| Crystal | Space group | Theory | Remark | Magnetic moment [μB per formula unit] |
|---|---|---|---|---|
| orthorhombic Sb2AlFeO6 | Pmm2 | PBEsol | not the ground state | 5.0 |
| hexagonal TaCrN2 | P-6 | PBEsol | another spin order may be lower | 1.21 |
| Ca2Zn7Al | P-4m2 | PBEsol | - | 0.00 |
| LaInIrO6 | P-31c | r²SCAN | - | 0.00 |
| In2GaAlAs4 | P2221 | r²SCAN | - | 0.00 |
| Zr2Co3Cu4 | Fmmm | r²SCAN | - | 3.62 |
| rock-salt uranium antimonide | - | r²SCAN-L | another spin order may be lower | 2.88 |
| rhombohedral LiFe6Ge4 | R-3m | LDA | other calculations of this phase find no net moment | 9.22 |
| LiI·H2O | Pmma | r²SCAN+rVV10 | - | 0.00 |
| monoclinic Na2Cr9O19 | C2/m | r²SCAN | another spin order may be lower | 18.0 |
| 6R-CaSi2 | R-3m | r²SCAN | - | 0.00 |
| MnWO4 | P2/c | HSE06 | other calculations of this phase find no net moment | 5.00 |
| monoclinic Cs2NiCoO4 | C2 | r²SCAN+U | - | 3.00 |
| monoclinic HfZr4C4 | P2/c | r²SCAN | - | 0.00 |
| LiHf3NiPd2AlSn2 | Imm2 | r²SCAN | - | 0.00 |
| hafnium indium carbide MAX phase | - | r²SCAN | - | 0.00 |
| NaLiSrSiO4 | I-4 | r²SCAN | - | 0.00 |
| tetragonal Co2Be | I4/mmm | r²SCAN | - | 2.76 |
| CoVP2O8 | P21/m | r²SCAN | other calculations of this phase find no net moment | 2.00 |
| AuGe7V16O48 | P1 | r²SCAN+U | - | 0.00 |
| tetragonal Sr5Rh2Sb | I4/mcm | r²SCAN | - | 0.59 |
| double perovskite Sr2DyTaO6 | - | r²SCAN+rVV10 | 4f moments left out | 0.00 |
| tetragonal MnSiAl2 | I4/mmm | PBEsol | another spin order may be lower | 2.24 |
| triclinic RhNbO4 | P-1 | r²SCAN | - | 0.00 |
| tetragonal Ru7Ir | P4/mmm | LDA | another spin order may be lower | 2.65 |
| Nb3TeI7 | P63mc | r²SCAN+rVV10 | - | 0.00 |
| cubic Rb2NaTlF6 | Fm-3m | r²SCAN | - | 0.00 |
| monoclinic LiSi2BO6 | C2 | r²SCAN | - | 0.00 |
| CaSn2Te4 | R-3m | r²SCAN+rVV10 | - | 0.00 |
| Rb3Rh2I9 | R-3c | vdW-DF-cx | - | 0.00 |
| rhombohedral Sn2Mo3O8 | R3m | r²SCAN | - | 0.00 |
| orthorhombic HgGa4As4Se | Imm2 | r²SCAN+rVV10 | - | 0.00 |